When C32H36N8O2Tl2 [P-1] is calculated with r2SCAN+rVV10, the K/μ is 2.29, the speed of sound (longitudinal) is 3.13 km/s, the shear-wave speed cs is 1.64 km/s, the mean sound velocity vm is 1.84 km/s, the Debye temperature (ΘD) is 258 K and the amorphous limit of the lattice thermal conductivity is 0.79 W/m·K.

We ran r²SCAN on Pd9Cu2Te [P4/mmm] and found that its atomic volume is 15.0 Å3/atom.

We ran r2SCAN+rVV10 shifted to the HSE06 gap on C5H10ClN3 [P21/c] and found that its refractive index for 589 nm light polarised at an angle of 33° to the a-axis is 1.60, its nb(589 nm) is 1.70 and its index of refraction at 589 nm for light polarized 19° from the c-axis is 1.75.

When Ca3W3N5 [P-1] is calculated with r²SCAN, the formation energy per atom is -0.74 eV atom⁻¹.

We ran HSE06 on the W 4f7/2 core level of CaWO4 [I41/a] and found that its binding energy with respect to the top of the valence band is 32.06 eV.

We ran r²SCAN on Pd4Cu4Au [I4/mmm] and found that its density of states at the Fermi level with spin-orbit coupling is 0.49 per eV per atom.

When V2NbCo3 [P4/mmm] is calculated with HSE06 (remark: doubtful: it relaxed to a cell whose proportions differ from the given one's by over 8%), the formation energy per atom is -0.28 eV atom⁻¹.

When a Fe2TlSe2(100) slab [I4/mmm] (d_slab = 7.2 Å) is calculated with HSE12s (remark: doubtful: this k-mesh is coarse for a metal), the work function Φ is 3.69 eV.

We ran r²SCAN on Na2ScPuO6 [R-3] and found that its calculated bandgap energy is 1.99 eV.

We ran r²SCAN on Mg2Pd3Cu [P-3m1] and found that its per-atom electron population of the occupied Pd(4d) states is 9.6, its centre of gravity of the occupied Pd 4d states with respect to the Fermi energy is -3.30 eV, its per-atom electron population of the occupied Cu(3d) states is 9.8 and its centre of gravity of the occupied Cu 3d states with respect to the Fermi energy is -2.42 eV.

When V11Fe6B2 [Cmmm] is calculated with r²SCAN, the mass density is 6.66 g cm⁻³, the cohesion energy is 5.07 eV atom⁻¹ and the N(EF) is 0.528 per eV per atom.

When Li5MoBr8 [Cmmm] is calculated with r2SCAN+U, the ΔE_hull is 0.0 meV atom⁻¹ and the mass density is 3.85 g cm⁻³.

When C14H14MnN2O5S2 [C2/c] is calculated with r2SCAN+rVV10, the magnitude of the Mn quadrupole coupling constant is 20.6 MHz, the maximum manganese nuclear quadrupole resonance (NQR) frequency is 6.16 MHz, the electric field gradient Vzz at S is -21.8 ×10²¹ V/m², the η of the EFG at S is 0.85, the magnitude of the S quadrupole coupling constant is 36.6 MHz and the maximum sulfur nuclear quadrupole resonance (NQR) frequency is 20.4 MHz.

When C17H8F3N5 [P-1] is calculated with r2SCAN+rVV10, the electron effective mass in a direction tilted 12 degrees from the perpendicular to the ab plane is 3.9 m_0, the electron effective mass along an axis tilted 20 degrees from [1−10] is 12 m_0 and the me* (20° from a*) is 14 m_0.

When ScRuIrGa [Pmmm] is calculated with r²SCAN, the optical dielectric constant (real part, 633 nm) is 8.5 and the imaginary part of the dielectric function at 633 nm is 15.

We ran r2SCAN with HSE06 band edges on Bi on Ti's site in Bi4Ti3O12 [Pc] (site 2a at 0.83 0.25 0.49, in the growth that favours it most) and found that its formation energy with the Fermi level at midgap is 1.20 eV.

When La2Sn3Bi3 [Pmmm] is calculated with r2SCAN+rVV10, the lanthanum 5d density of states at the Fermi energy per eV per lanthanum atom is 0.48, the lanthanum 4f density of states at the Fermi energy per eV per lanthanum atom is 0.21, the tin 5s density of states at the Fermi energy per eV per tin atom is 0.094, the tin 5p density of states at the Fermi energy per eV per tin atom is 0.53, the bismuth 6s density of states at the Fermi energy per eV per bismuth atom is 0.044 and the bismuth 6p density of states at the Fermi energy per eV per bismuth atom is 0.50.

When La2Ga3Al2 [Cmcm] is calculated with r²SCAN, the interband ε2 at 0.5 eV is 69, the interband ε2 at 0.75 eV is 49, the interband ε2 at 1 eV is 36, the interband ε2 at 1.25 eV is 32, the interband ε2 at 1.5 eV is 29 and the interband ε2 at 2 eV is 25.

We ran r²SCAN on La3Pd3In2Sn [Amm2] and found that its per-atom electron population of the occupied Sn(5p) states is 2.8 and its centre of gravity of the occupied Sn 5p states with respect to the Fermi energy is -2.34 eV.

We ran HSE06 on CsAs4N3O6 [P6/mmm] (shear strain of +1.8% between the [1-100] and [11-20] directions) (remark: doubtful) and found that its harmonic mean of the directional hole effective masses is 2.201 m_0.

When indium tin germanium oxide glass (In0.35Sn0.35Ge0.3O1.825) is calculated with r2SCAN+rVV10 (remark: a learned potential made the glass), the ρ is 6.05 g cm⁻³.

We ran r2SCAN+rVV10 on CsCe2S4 [Pnma] and found that its electric field gradient Vzz at Cs is -6.09 ×10²¹ V/m², its η of the EFG at Cs is 0.91, its magnitude of the Cs quadrupole coupling constant is 0.505 MHz and its maximum cesium nuclear quadrupole resonance (NQR) frequency is 0.099 MHz.

We ran r²SCAN on CaRh3GeSi [P-6m2] and found that its average Bader charge of Ca is 1.46 e, its average Bader charge of Rh is -0.77 e, its average Bader charge of Ge is 0.21 e and its average Bader charge of Si is 0.65 e.

We ran r2SCAN+rVV10 on WMo3Se8 [P-6m2] and found that its mass-specific heat capacity at 300 K is 0.250 J/(g K).